We ran revPBE on wolfram (W) (Im3̄m) and found that its cell volume (2 atoms) is 32.51 Å³ and its volume per atom is 16.25 Å³. We ran GGA-PBE on CuFeHf2O6 (R3) and found that its volume of the conventional unit cell (hexagonal axes) is 358.9 Å³, its number of formula units Z is 3 and its volume per atom is 11.96 Å³. When Ga₂Pd₂Mg₇ (C2/m) is calculated with r²SCAN, the unit cell volume is 404.8 Å³ and the number of formula units Z is 2. We ran r2SCAN+U on MoLiO₂ (Fd3̄m) and found that its unit cell volume is 654.1 Å³ and its number of atoms in the cell is 64. When CsAsCl₄ (Pbcm) is calculated with r²SCAN, the conventional cell volume (Z = 4) is 815.3 Å³. When Al₂MgBaSi (Imm2) is calculated with r²SCAN, the cell volume (10 atoms) is 236.9 Å³. When TiAl3-type Pd₃In (I4/mmm) is calculated with PET-OMat-S (machine-learned potential), the unit-cell volume is 131.6 Å³ and the number of formula units Z is 2. We ran GGA-PBE on LaB4 (P4/mbm) and found that its unit-cell volume (Z = 4) is 223.4 Å³.